DFT results

PdTiSe2 (space group P21/c, No. 14) was studied in r2SCAN+rVV10, where its unit cell volume equals 345.4 Å³ and its number of atoms in the cell equals 16.
Sr3CoBi2O9 (space group P-3m1, No. 164) was studied in GGA-PBEsol, where its volume of the unit cell (15 atoms) equals 206.0 Å³ and its volume per atom equals 13.73 Å³.
Within EAM (force field), Ta4CuAg2 (space group Cmmm, No. 65) is found to have a volume of the conventional unit cell of 244.4 Å³ and a number of atoms in the cell of 14.
Rb4CdBr6 (space group R-3c, No. 167) was studied in r2SCAN+rVV10, where its unit cell volume (hexagonal axes, 66 atoms) equals 2340 Å³.
Ta2VRe3 (space group P63/mmc) was studied in r²SCAN, where its conventional cell volume equals 191.0 Å³ and its number of formula units Z equals 2.
Within PET-OMat-S (machine-learned potential), SnZnS2 (space group P-4m2) is found to have a unit cell volume of 105.9 Å³ and a number of atoms in the cell of 4.
ScB4N5 (space group I-4, No. 82) was studied in GGA-PBEsol, where its cell volume (Z = 2) equals 142.4 Å³.
PtAu3 (space group P-6m2, No. 187) was studied in PET-MAD-S 1.6 (machine-learned potential), where its conventional cell volume (4 atoms) equals 68.49 Å³.
Within optB88-vdW, In2AlPSb2 (space group I-4m2) is found to have a cell volume V (Z = 2) of 373.2 Å³.
Within BEEF-vdW, SrCaMg4Ga2Sn2 (space group Amm2, No. 38) is found to have a cell volume of 520.9 Å³ and a number of formula units Z of 2.
Within r²SCAN, Tm4SnSe3 (space group I4/mmm, No. 139) is found to have a unit cell volume (16 atoms) of 388.3 Å³ and a volume per atom of 24.27 Å³.
Within r²SCAN, cubic Laves phase GdAl2 is found to have a volume of the conventional unit cell of 491.0 Å³ and a number of atoms in the cell of 24.
Within PET-OMAD-S (machine-learned potential), Ta2RuCu (space group P4mm, No. 99) is found to have a unit cell volume of 60.26 Å³ and a number of formula units Z of 1.
Within r²SCAN, GdRu6As4 (space group P-6m2, No. 187) is found to have a unit cell volume (11 atoms) of 169.1 Å³.
TaW2CN2 (space group Amm2, No. 38) was studied in r²SCAN, where its conventional cell volume equals 125.3 Å³, its number of atoms in the cell equals 12 and its volume per atom equals 10.44 Å³.
Rb2Bi2Al2O7 (space group P-3m1) was studied in SevenNet-0 (machine-learned potential), where its volume of the unit cell equals 255.9 Å³ and its number of formula units Z equals 1.
SrCuBiS3 (space group P21/m, No. 11) was studied in r²SCAN, where its volume of the conventional unit cell (Z = 2) equals 284.7 Å³.
Within PBE+U, Gd3Au6Sn3Si2 (space group Pmmn, No. 59) is found to have a unit cell volume of 600.0 Å³ and a number of formula units Z of 2.
Ba2AlTaO6 (space group Fm-3m) was studied in MACE-MPA-0+D3(BJ) (machine-learned potential), where its unit cell volume equals 511.5 Å³ and its number of formula units Z equals 4.
Co2Al2Si (space group P-3m1, No. 164) was studied in HISS, where its unit cell volume (5 atoms) equals 61.37 Å³.
RbOH·H2O (space group Cmc21) was studied in r2SCAN+rVV10, where its cell volume equals 266.2 Å³ and its number of formula units Z equals 4.
Within GGA-PBE, L12 scandium trialuminide is found to have a volume of the conventional unit cell of 69.24 Å³ and a number of formula units Z of 1.
V2NbNi (space group P4/mmm, No. 123) was studied in r²SCAN, where its cell volume (4 atoms) equals 55.38 Å³.
Within PET-OMat-S (machine-learned potential), WMoTiC3 (space group P-6) is found to have a volume of the unit cell of 62.91 Å³ and a number of atoms in the cell of 6.
gallium bismuthide (space group R-3m, No. 166) was studied in LDA, where its volume of the conventional unit cell (hexagonal axes) equals 148.8 Å³ and its number of formula units Z equals 3.
Within GGA-PBE, dyscrasite (Ag3Sb) (space group Pmm2, No. 25) is found to have a cell volume V of 80.46 Å³ and a number of formula units Z of 1.
Within r2SCAN+rVV10, RbFe2F6 (space group Imma, No. 74) is found to have a volume of the unit cell of 545.8 Å³ and a number of atoms in the cell of 36.
ScHf3N2S2 (space group P3m1) was studied in optB86b-vdW, where its unit cell volume (8 atoms) equals 113.5 Å³.
Within PBE+SOC, matlockite (PbFCl) is found to have a cell volume V (Z = 2) of 126.7 Å³ and a volume per atom of 21.12 Å³.
Within r²SCAN, Ba6Mg19In4 (space group F-43m, No. 216) is found to have a conventional cell volume of 3431 Å³ and a number of formula units Z of 4.
La2P4O8BrCl (space group I4/mmm) was studied in GGA-PBEsol, where its unit cell volume equals 439.4 Å³, its number of atoms in the cell equals 32 and its volume per atom equals 13.73 Å³.
Within SevenNet-l3i5 (machine-learned potential), Cu3In2AlO6 (space group P-3m1, No. 164) is found to have a cell volume of 153.8 Å³ and a number of formula units Z of 1.